First-principles data

KMn4F12 (space group R-3), start: r²SCAN by DFT (r2SCAN) → Eg (r2SCAN starting point of G0W0) 0.63 eV
monoclinic vanadium(III) oxide, start: r²SCAN by DFT (r2SCAN) → Eg (r2SCAN starting point of G0W0) 0.09 eV